Computed values

At the r²SCAN+rVV10 level, non-crystalline Si<sub>0.65</sub>La<sub>0.35</sub>O<sub>x</sub> (remark: a learned potential made the glass) shows a vibrational entropy S<sub>vib</sub> at 300 K of 2.14 k_B per atom and a phonon zero-point energy of 87.5 meV/atom.